Calculations on Hf$_{3}$Pd$_{3}$Al$_{2}$ [Cmcm, orthorhombic] with r2SCAN yield a cell volume of 569.0 Å³ and a number of formula units Z of 4.
Calculations on Ir$_{2}$AlSi [Fm-3m, cubic] with r2SCAN yield a cell volume (16 atoms) of 212.8 Å³.
With r2SCAN, we obtain for EuNiOSe [P4/nmm, tetragonal] a cell volume (8 atoms) of 136.6 Å³.
Calculations on Nb$_{4}$C$_{3}$N [P4/mmm, tetragonal] with PBEsol yield a cell volume of 87.12 Å³, a number of formula units Z of 1 and a volume per atom of 10.89 Å³.